We ran HSE06 on Ca₄AsNSe(100) (#107) (top layer Ca₄AsNSe, then Ca₄AsNSe, from the bulk band edges) and found that its surface electron affinity χ is 1.93 eV.